First-principles data

Crystal  Space group  System  Method  Result
rhombohedral InO12P3Ti2  R-3c  -  HSE06  calculated electronic band gap 2.91 eV
monoclinic C7H5Cl6OSb  P2_1/m  -  r2SCAN+rVV10  E above hull 183 meV/atom; cohesive energy (E_coh) 4.36 eV/atom; density 2.26 g/cm³; formation energy per atom including spin-orbit coupling -0.404 eV/atom
orthorhombic Rh5Ti3  Cmmm  -  r2SCAN  Re ε_r at 633 nm wavelength 9.4; imaginary part of the dielectric constant at a wavelength of 633 nm 30
rhombohedral Cl6CuNa2Sn  R3  at 1 GPa  WC  density of states within about 0.2 eV of the Fermi energy 0.213 states/eV per atom